First-principles data

When a tellurium-on-antimony antisite defect in BiSbTe3 in P2/m is calculated with HSE06 (remark: further charges may be stable), the transition level (+1/-1) above Ev is 0.39 eV and the transition level (+1/-1) below Ec is 0.25 eV.
When the tantalum interstitial in cubic O3Sc2 is calculated with DD-RSH-CAM, the transition level (+5/+4) above Ev is 3.40 eV, the transition level (+5/+4) below Ec is 3.88 eV, the transition level (+4/+3) above Ev is 4.01 eV, the transition level (+4/+3) below Ec is 3.28 eV, the triple donor level (+3/+2) above Ev is 4.24 eV and the triple donor level (+3/+2) below Ec is 3.05 eV.
When the hydrogen interstitial in Rb2CuTaSe4 (rubidium copper tantalum selenide) in Fddd is calculated with r2SCAN+rVV10 with HSE06 band edges, the acceptor ionization energy (0/-1) is 1.51 eV and the acceptor level (0/-1) below Ec is 1.40 eV.
When the scandium-boron pair (Sc_Mg–B_Mg) in MgO (magnesium oxide) is calculated with PBE0, the double donor level (+2/+1) above Ev is 5.73 eV, the donor level (+1/0) above Ev is 6.16 eV and the acceptor ionization energy (0/-1) is 6.25 eV.
When a magnesium-for-dysprosium substitution in ClDyMoO4 in C2/m is calculated with r2SCAN with HSE06 band edges (remark: 4f levels left out), the donor level (+1/0) above Ev is 0.34 eV, the donor ionization energy (+1/0) is 3.46 eV, the acceptor ionization energy (0/-1) is 1.13 eV and the acceptor level (0/-1) below Ec is 2.67 eV.
When Ge vacancy in GeAs2O4 in P21/c is calculated with r2SCAN with HSE06 band edges (remark: further charges may be stable), the double acceptor level (-1/-2) above Ev is 1.67 eV and the double acceptor level (-1/-2) below Ec is 2.31 eV.
We ran HSE06 on an oxygen-for-antimony substitution in KSb (potassium antimonide) in P21/c (site 4e at 0.32 0.6 0.29) and found that its donor level (+1/0) above Ev is 0.49 eV, its donor ionization energy (+1/0) is 0.74 eV, its acceptor ionization energy (0/-1) is 0.62 eV and its acceptor level (0/-1) below Ec is 0.61 eV.
We ran HSE06 on a vacant hydrogen site in C24H18Cu2I2N4O3 in C2 (remark: further charges may be stable) and found that its acceptor ionization energy (0/-1) is 1.11 eV and its acceptor level (0/-1) below Ec is 1.27 eV.
When a zinc-on-selenium antisite defect in ZnBe2Se3 (zinc beryllium selenide) in Cc (site 4a at 0.1 0.42 0.37) is calculated with DD-RSH-CAM (remark: further charges may be stable), the double acceptor level (-1/-2) above Ev is 3.84 eV and the double acceptor level (-1/-2) below Ec is 0.14 eV.
When a vacant arsenic site in Ca2MgAs2 (calcium magnesium arsenide) in Cmc21 (site 4a at 0 0.18 0.75) is calculated with r2SCAN+rVV10 with HSE06 band edges, the double donor level (+2/+1) above Ev is 0.30 eV, the double donor level (+2/+1) below Ec is 1.59 eV, the donor level (+1/0) above Ev is 1.67 eV, the donor ionization energy (+1/0) is 0.23 eV, the acceptor ionization energy (0/-1) is 1.89 eV and the acceptor level (0/-1) below Ec is 0.01 eV.
When a vacant phosphorus site in Mg3P8Si6 in P4332 (site 24e at 0.11 0.14 0.38) is calculated with HSE06, the donor level (+1/0) above Ev is 1.36 eV, the donor ionization energy (+1/0) is 1.33 eV, the acceptor ionization energy (0/-1) is 1.46 eV and the acceptor level (0/-1) below Ec is 1.22 eV.
When the hydrogen interstitial in layered perovskite BaIn2La2O7 is calculated with HSE06, the transition level (+1/-1) above Ev is 2.90 eV and the transition level (+1/-1) below Ec is 1.18 eV.
When a vacant gold site in SrAu2SnSe4 (strontium gold tin selenide) in I222 is calculated with HSE06, the acceptor ionization energy (0/-1) is 0.04 eV and the acceptor level (0/-1) below Ec is 1.27 eV.
We ran r2SCAN with HSE06 band edges on the hydrogen interstitial in ordered In1.75Ga0.25O3 in C2/c and found that its donor level (+1/0) above Ev is 2.63 eV and its donor ionization energy (+1/0) is 0.02 eV.
We ran HSE06 on the hydrogen interstitial in defect chalcopyrite Ga2S4Zn and found that its transition level (+1/-1) above Ev is 2.65 eV and its transition level (+1/-1) below Ec is 0.89 eV.
When a vacancy of Si next to interstitial F in 4H-SiC in P63mc is calculated with r²SCAN (remark: v_Si–F_i can rearrange into a lower defect), the acceptor ionization energy (0/-1) is 1.45 eV, the double acceptor level (-1/-2) above Ev is 2.15 eV and the triple acceptor level (-2/-3) above Ev is 2.57 eV.